Calculated properties

r2SCAN meta-GGA predicts that PtAg (P-6m2) has an ε_2^inter(3 eV) of 11 and an ε_2^inter(5 eV) of 5.6.
r2SCAN meta-GGA gives Fe8Co (I4/mmm) an ε_2^inter(3 eV) of 15 and an ε_2^inter(5 eV) of 5.8.
r2SCAN meta-GGA predicts that RuAgAs (P4/nmm) has an ε_2^inter(0.5 eV) of 15, an ε_2^inter(0.75 eV) of 12, an ε_2^inter(1 eV) of 9.5, an ε_2^inter(1.25 eV) of 9.9, an ε_2^inter(1.5 eV) of 13 and an ε_2^inter(2 eV) of 31.
r2SCAN meta-GGA predicts that CrB2 (P63/mmc) has an ε_2^inter(0.5 eV) of 34, an ε_2^inter(0.75 eV) of 53, an ε_2^inter(1 eV) of 23, an ε_2^inter(1.25 eV) of 30, an ε_2^inter(1.5 eV) of 28 and an ε_2^inter(2 eV) of 14.
r2SCAN meta-GGA predicts that CaYZnAl (P4mm) has an ε_2^inter(0.5 eV) of 73, an ε_2^inter(0.75 eV) of 29, an ε_2^inter(1 eV) of 18, an ε_2^inter(1.25 eV) of 17, an ε_2^inter(1.5 eV) of 19 and an ε_2^inter(2 eV) of 21.
r2SCAN meta-GGA predicts that Pd5SnBi (P4/mmm) has an ε_2^inter(3 eV) of 9.7 and an ε_2^inter(5 eV) of 6.4.
r2SCAN meta-GGA gives CaLaRh2Ga4 (Amm2) an ε_2^inter(3 eV) of 13 and an ε_2^inter(5 eV) of 6.4.
r2SCAN meta-GGA gives ordered SrPt2Sb0.5As1.5 (P-4m2) an ε_2^inter(3 eV) of 8.9 and an ε_2^inter(5 eV) of 7.8.
r2SCAN meta-GGA gives Ti2ZnN MAX phase an ε_2^inter(3 eV) of 14 and an ε_2^inter(5 eV) of 11.
r2SCAN meta-GGA predicts that BaCu4Ge2 (Cmmm) has an ε_2^inter(0.5 eV) of 32, an ε_2^inter(0.75 eV) of 21, an ε_2^inter(1 eV) of 13, an ε_2^inter(1.25 eV) of 10, an ε_2^inter(1.5 eV) of 12 and an ε_2^inter(2 eV) of 14.
r2SCAN meta-GGA predicts that ScAu7Zn5 (Imm2) has an ε_2^inter(0.5 eV) of 145, an ε_2^inter(0.75 eV) of 87, an ε_2^inter(1 eV) of 53, an ε_2^inter(1.25 eV) of 34, an ε_2^inter(1.5 eV) of 27 and an ε_2^inter(2 eV) of 16.
r2SCAN meta-GGA gives CaPd2P (Cmcm) an ε_2^inter(0.5 eV) of 43, an ε_2^inter(0.75 eV) of 26, an ε_2^inter(1 eV) of 18, an ε_2^inter(1.25 eV) of 18, an ε_2^inter(1.5 eV) of 17 and an ε_2^inter(2 eV) of 11.
r2SCAN meta-GGA gives C16 Zr2Ni an ε_2^inter(3 eV) of 16 and an ε_2^inter(5 eV) of 8.4.
r2SCAN meta-GGA predicts that Mg2Co5GaB2 (P4/mbm) has an ε_2^inter(0.5 eV) of 57, an ε_2^inter(0.75 eV) of 25, an ε_2^inter(1 eV) of 24, an ε_2^inter(1.25 eV) of 20, an ε_2^inter(1.5 eV) of 22 and an ε_2^inter(2 eV) of 16.
r2SCAN meta-GGA predicts that Y2ZnIn3 (Fmmm) has an ε_2^inter(3 eV) of 16 and an ε_2^inter(5 eV) of 6.8.
r2SCAN meta-GGA predicts that Mg3RhZn8 (R3m) has an ε_2^inter(0.5 eV) of 49, an ε_2^inter(0.75 eV) of 47, an ε_2^inter(1 eV) of 50, an ε_2^inter(1.25 eV) of 40, an ε_2^inter(1.5 eV) of 42 and an ε_2^inter(2 eV) of 38.
r2SCAN meta-GGA gives BiTiS2 (R-3m) an ε_2^inter(0.5 eV) of 29, an ε_2^inter(0.75 eV) of 38, an ε_2^inter(1 eV) of 20, an ε_2^inter(1.25 eV) of 10, an ε_2^inter(1.5 eV) of 9.1 and an ε_2^inter(2 eV) of 7.9.
r2SCAN meta-GGA predicts that SrLa2Si6 (P6/mmm) has an ε_2^inter(3 eV) of 9.0 and an ε_2^inter(5 eV) of 7.7.
r2SCAN meta-GGA gives Hf2Nb2Au (I4/mmm) an ε_2^inter(0.5 eV) of 87, an ε_2^inter(0.75 eV) of 68, an ε_2^inter(1 eV) of 48, an ε_2^inter(1.25 eV) of 27, an ε_2^inter(1.5 eV) of 23 and an ε_2^inter(2 eV) of 25.
r2SCAN meta-GGA gives Zn2InGa2 (P4/mbm) an ε_2^inter(3 eV) of 3.5 and an ε_2^inter(5 eV) of 0.92.
r2SCAN meta-GGA gives Ca4YS5 (I4/mmm) an ε_2^inter(3 eV) of 0.08 and an ε_2^inter(5 eV) of 4.4.
r2SCAN meta-GGA predicts that Ta3W2Mo (P4/mmm) has an ε_2^inter(0.5 eV) of 32, an ε_2^inter(0.75 eV) of 26, an ε_2^inter(1 eV) of 24, an ε_2^inter(1.25 eV) of 24, an ε_2^inter(1.5 eV) of 25 and an ε_2^inter(2 eV) of 14.
r2SCAN meta-GGA predicts that Cr2C (P-3m1) has an ε_2^inter(3 eV) of 18 and an ε_2^inter(5 eV) of 9.5.
r2SCAN meta-GGA predicts that Ti5ZnAl2 (I4/mmm) has an ε_2^inter(3 eV) of 15 and an ε_2^inter(5 eV) of 7.0.